Computed values

Within r2SCAN, BaHf2O6Pb (space group R3) is found to have a total spin moment per formula unit of 0.00 μB.

Na4SnTe4 (space group P-421c) was studied in r2SCAN, where its total spin moment per formula unit equals 0.00 μB.

Within optB86b-vdW, ReS3SeW (space group P3m1) is found to have a total spin moment per formula unit of 0.38 μB.

O4RbSiV (space group Pna2_1) was studied in r2SCAN (remark: another spin order may be lower), where its total spin moment per formula unit equals 2.00 μB.

Within r2SCAN, PdB5P7O26 (space group P2) is found to have a total spin moment per formula unit of 0.00 μB.

Within r2SCAN, AlCu3Si2Tb3 (space group Cmc2_1) (remark: 4f moments left out) is found to have a total spin moment per formula unit of 0.00 μB.

Within r2SCAN, HfNi4Si4Zr (space group P4/mmm) is found to have a total spin moment per formula unit of 0.00 μB.

CsRb4Br5 (space group Cmcm) was studied in r2SCAN, where its total spin moment per formula unit equals 0.00 μB.

AgP2 (space group C2/c) was studied in r2SCAN, where its total spin moment per formula unit equals 0.00 μB.

Cs2CaBr4 (space group I4/mmm) was studied in r2SCAN+rVV10, where its total spin moment per formula unit equals 0.00 μB.

CCaFe2Si (space group Cmcm) was studied in r2SCAN, where its total spin moment per formula unit equals 0.00 μB.

Within PBEsol, Re3Co (space group Pm-3n) is found to have a total spin moment per formula unit of 0.00 μB.

Within PBEsol, double perovskite Ca2MgO6Te is found to have a total spin moment per formula unit of 0.00 μB.

Fe5CoPd6 (space group Immm) was studied in r2SCAN (remark: another spin order may be lower), where its total spin moment per formula unit equals 19.96 μB.

NiZnAl4 (space group I4/mcm) was studied in r2SCAN, where its total spin moment per formula unit equals 0.00 μB.

Within r2SCAN+U, AgF6NiRu (space group P-31c) is found to have a total spin moment per formula unit of 3.00 μB.

Within r2SCAN, Hf3Mn4P4 (space group Immm) is found to have a total spin moment per formula unit of 0.00 μB.

CsGa4O(OH)3F8 (space group Cm) was studied in r2SCAN, where its total spin moment per formula unit equals 0.00 μB.

Fe2MnNi (space group Fm-3m) was studied in PBEsol+SOC (remark: another spin order may be lower), where its total spin moment per formula unit equals 8.15 μB.

Within r2SCAN, Ba5Ga5Pb (space group P-6m2) is found to have a total spin moment per formula unit of 0.00 μB.

Within r2SCAN+rVV10, AlBrTe (space group P6_3mc) is found to have a total spin moment per formula unit of 0.00 μB.

Within PW91, MnNi2Pt (space group Pmm2) (remark: another spin order may be lower) is found to have a total spin moment per formula unit of 4.78 μB.

tetradymite-type Bi2Se2Te was studied in r2SCAN+rVV10, where its total spin moment per formula unit equals 0.00 μB.

Within LDA+U, CuS2O7 (space group P-1) (remark: other calculations of this phase find no net moment) is found to have a total spin moment per formula unit of 1.0 μB.

Within r2SCAN, HfNTi (space group Cmmm) is found to have a total spin moment per formula unit of 0.00 μB.

AlFe3O6 (space group R3) was studied in revPBE, where its total spin moment per formula unit equals 5.0 μB.

double perovskite Ba2CuO6W was studied in r2SCAN, where its total spin moment per formula unit equals 1.00 μB.

Within r2SCAN, CoAuSb2 (space group P-3m1) is found to have a total spin moment per formula unit of 0.61 μB.

Within PBE+D3, GaZr2 (space group I4/mcm) is found to have a total spin moment per formula unit of 0.00 μB.

Nb5Sb2Te2 (space group C2/m) was studied in r2SCAN+rVV10, where its total spin moment per formula unit equals 0.00 μB.

Within r2SCAN, B2CsO6Ta (space group R-3m) is found to have a total spin moment per formula unit of 0.00 μB.

Within r2SCAN, ScSiS3 (space group R-3) is found to have a total spin moment per formula unit of 0.00 μB.